ZrMoN2 in Pnma by PBEsol+DMFT at 600 K, paramagnetic → mass enhancement by DMFT 1.07, electronic heat capacity coefficient γ by DMFT, per formula unit 2.6 mJ/(mol K²), instantaneous local moment by DMFT 1.684 μB, lasting local moment by DMFT 0.09 μB, paramagnet's gap by DMFT 0.0 eV
Ba4Ir2O9 in P-3m1 by PBEsol+DMFT at 600 K, paramagnetic → mass enhancement by DMFT 2.20, electronic heat capacity coefficient γ by DMFT, per formula unit 120.0 mJ/(mol K²), instantaneous local moment by DMFT 1.751 μB, lasting local moment by DMFT 1.08 μB, paramagnet's gap by DMFT 0.0 eV